Simulation summary

When the Zr3Cu4Si2/ZnTe(001) interface is calculated with r2SCAN with HSE06 band edges (remark: this method failed its lab check), the barrier height Φ_Bn is 0.99 eV and the barrier height Φ_Bp is 0.97 eV.
When rock-salt LaBi(100) on cubic ScPtSb(110) is calculated with r2SCAN+rVV10 with HSE06 band edges (remark: this method failed a lab check: a barrier's change between two metals on one substrate), the barrier height Φ_Bn is 0.871 eV and the barrier height Φ_Bp is -0.0937 eV.
We ran r2SCAN+rVV10 with HSE06 band edges on Pnma Pt2Ge3(100) on P-3m1 MgAl2C2(10-11) (remark: this method failed a lab check: a barrier's change between two metals on one substrate) and found that its barrier height Φ_Bn is 1.97 eV and its barrier height Φ_Bp is 0.56 eV.
When the CoSi2/Si(111) interface, with Sb segregated at the interface is calculated with r2SCAN with HSE06 band edges (remark: this method failed its lab check), the barrier height Φ_Bn is 0.18 eV and the barrier height Φ_Bp is 0.94 eV.
When Au5Sn on SiGe(001) is calculated with r2SCAN with HSE06 band edges (remark: this method failed its lab check), the barrier height Φ_Bn is 0.86 eV and the barrier height Φ_Bp is 0.18 eV.
When the AuIn2/3C-SiC(110) interface is calculated with r2SCAN with HSE06 band edges (remark: this method failed its lab check), the barrier height Φ_Bn is 0.69 eV and the barrier height Φ_Bp is 1.53 eV.
When Fm-3m NbN(100) on I-42d CdGeAs2(101) is calculated with r2SCAN+rVV10 with HSE06 band edges (remark: this method failed a lab check: a barrier's change between two metals on one substrate), the barrier height Φ_Bn is 0.111 eV and the barrier height Φ_Bp is 0.343 eV.
We ran r2SCAN+rVV10 with HSE06 band edges on P6/mmm YSi2(10-10) on P21/c As2Se3(010) (remark: this method failed a lab check: a barrier's change between two metals on one substrate) and found that its barrier height Φ_Bn is 0.84 eV and its barrier height Φ_Bp is 1.13 eV.
When the NiAs/F-terminated diamond(100) interface is calculated with r2SCAN with HSE06 band edges (remark: this method failed its lab check), the barrier height Φ_Bn is 2.11 eV and the barrier height Φ_Bp is 3.19 eV.
When the Mo2B/4H-SiC(000-1) interface is calculated with r2SCAN with HSE06 band edges (remark: this method failed its lab check), the barrier height Φ_Bn is 1.45 eV and the barrier height Φ_Bp is 1.69 eV.
When Pt(001) on La2SiO5(−101) (X1 oxyorthosilicate structure) is calculated with r2SCAN+rVV10 with HSE06 band edges, the barrier height Φ_Bn is 3.63 eV.
When a Ti0.9La0.1O1.95/4H-SiC gate stack is calculated with r2SCAN with hybrid band edges (remark: a learned potential made the glass; this method failed a lab check: barrier for electrons), the conduction band offset ΔE_c (positive if lower in 4H-SiC) is -0.414 eV.
We ran r2SCAN with HSE06 band edges on the YIr/ZnO(10-10) interface (remark: this method failed its lab check) and found that its barrier height Φ_Bn is -0.06 eV and its barrier height Φ_Bp is 2.56 eV.
When orthorhombic ZrSi(010) on orthorhombic CaZrO3(100) is calculated with r2SCAN+rVV10 with HSE06 band edges (remark: this method failed a lab check: a barrier's change between two metals on one substrate), the barrier height Φ_Bn is 1.25 eV and the barrier height Φ_Bp is 4.39 eV.
We ran r2SCAN with HSE06 band edges on Pt2Si on Si(110), with segregated Cl (remark: this method failed its lab check) and found that its barrier height Φ_Bn is 0.61 eV and its barrier height Φ_Bp is 0.51 eV.
We ran r2SCAN+rVV10 with HSE06 band edges on cubic V3Sb(100) on tetragonal Ba3SiO5(001) (remark: this method failed a lab check: a barrier's change between two metals on one substrate) and found that its barrier height Φ_Bn is 2.01 eV and its barrier height Φ_Bp is 2.93 eV.
When fcc Al(110) on tetragonal GeO2(110), lattice match 3 is calculated with r2SCAN+rVV10 with HSE06 band edges (remark: this method failed a lab check: a barrier's change between two metals on one substrate), the barrier height Φ_Bn is 0.286 eV and the barrier height Φ_Bp is 3.46 eV.
When fcc Au(111) on orthorhombic SiSe2(110), lattice match 4 is calculated with r2SCAN+rVV10 with HSE06 band edges (remark: this method failed a lab check: a barrier's change between two metals on one substrate), the barrier height Φ_Bn is 0.808 eV and the barrier height Φ_Bp is 1.85 eV.
We ran r2SCAN+rVV10 with HSE06 band edges on hexagonal VP(10-10) on cubic SrTe(100) (remark: this method failed a lab check: a barrier's change between two metals on one substrate) and found that its barrier height Φ_Bn is 1.58 eV and its barrier height Φ_Bp is 0.622 eV.
When the Rh/AlGaN2(000-1) interface is calculated with r2SCAN with HSE06 band edges (remark: this method failed its lab check), the barrier height Φ_Bn is 2.45 eV and the barrier height Φ_Bp is 1.74 eV.
We ran r2SCAN+rVV10 with HSE06 band edges on P42/mnm MoO2(101) on P-43m Cu3TaS4(110) (remark: this method failed a lab check: a barrier's change between two metals on one substrate) and found that its barrier height Φ_Bn is 1.26 eV and its barrier height Φ_Bp is 1.59 eV.
When the 1T-TaSe2/1L PtSe2 contact is calculated with r2SCAN+rVV10 with HSE06 band edges (remark: this method failed a lab check: a barrier's change between two contacts, against spectra), the barrier height Φ_Bn is 0.902 eV and the barrier height Φ_Bp is 0.84 eV.
When Cr(110) on ZrO2(110) (polar orthorhombic hafnia structure) is calculated with r2SCAN+rVV10 with HSE06 band edges, the barrier height Φ_Bn is 1.36 eV.
We ran r2SCAN+rVV10 with HSE06 band edges on Co(0001) on Pb-ended PbTiO3(100) (tetragonal perovskite structure) and found that its barrier height Φ_Bn is 1.02 eV.